Calculated properties

| Crystal | Space group | Method | Mobility of holes at 600 K by AMSET [cm²/(V s)] | Peak power factor with holes at 600 K by AMSET [μW/(cm K²)] | Seebeck coefficient with 10¹⁹ holes per cm³ at 600 K by AMSET [μV/K] | Peak figure of merit with holes at 600 K for an assumed lattice | Mobility of holes at 600 K by AMSET along the second-best axis [cm²/(V s)] | Rate at which polar phonons scatter holes in the pure crystal at 600 K [per ps] |
|---|---|---|---|---|---|---|---|---|
| Al₂Ca₃P₄ | C2/c, monoclinic | AMSET without the carriers' screening of phonons (r2SCAN's bands fitted to HSE06's, with spin-orbit coupling) | 24 | 3.9 | 282 | 0.20 | 15 | 150.6 |